DFT results

Within r2SCAN meta-GGA, the (001) surface of Ho2Zn(SO4)2(TeO3)2 (P-1) (ending in Ho over O, from the bulk band edges) (remark: 4f levels left out) is found to have a surface ionisation energy of 7.7 eV.